compound, symmetry, functional, result
Sc6BC, P2/m, MACE-MPA-0 (machine-learned potential), unit cell volume 162.2 Å³; number of formula units Z 1
VIr5, Amm2, DFT (PBEsol), cell volume V (Z = 2) 166.0 Å³
SnGeSb2S5, R3m, vdW-DF3-opt1, "unit cell volume (hexagonal axes, Z = 3) 634.0 Å³; volume per atom 23.48 Å³"
monoclinic calcium gallate, -, r²SCANh, unit-cell volume 736.4 Å³; number of formula units Z 8
MoRu2IrO8, Pm, MACE-MPA-0 (machine-learned potential), cell volume V (12 atoms) 135.5 Å³
Tb2Ir3Ga, R-3m, DFT (r2SCAN), "volume of the conventional unit cell (hexagonal axes, 18 atoms) 320.9 Å³"
CuMnP, P4/nmm, DFT (PBE), unit-cell volume (6 atoms) 75.05 Å³
MgIr3, P6_3/mmc, DFT (r2SCAN), unit cell volume (8 atoms) 116.0 Å³; volume per atom 14.50 Å³
cubic lanthanum ferrite, Pm-3m, DFT (r2SCAN), unit cell volume 58.84 Å³; number of formula units Z 1
CdI2-type iron(II) bromide, -, rev-vdW-DF2, unit-cell volume (Z = 1) 72.83 Å³
Ni2NbSn, Fm-3m, DFT (r2SCAN), volume of the unit cell 232.5 Å³; number of atoms in the cell 16
strontium tellurite, P2_13, DFT (r2SCAN), conventional cell volume 358.8 Å³; number of atoms in the cell 20
ZrSi2N4, P21/m, GFN1-xTB (tight binding), unit cell volume 179.9 Å³; number of atoms in the cell 14; volume per atom 12.85 Å³
GaAl4P5, I-4m2, GFN1-xTB (tight binding), cell volume 432.6 Å³; number of formula units Z 2
PdCo2Ni, P4/mmm, PET-OMat-S (machine-learned potential), conventional cell volume (4 atoms) 48.40 Å³; volume per atom 12.10 Å³
Y2Sc3GaN6, Cm, DFT (PBE), unit cell volume (24 atoms) 297.9 Å³; volume per atom 12.41 Å³